PET-MAD-S 1.6 (machine-learned potential) gives CuV₂ (space group No. 69) (with the lattice vectors of V₂Pd) (remark: doubtful: it relaxed to a cell whose proportions differ from the given one's by over 8%) a lowest Γ-point phonon frequency excluding acoustic modes (imaginary reported as negative) of 78.85 1/cm.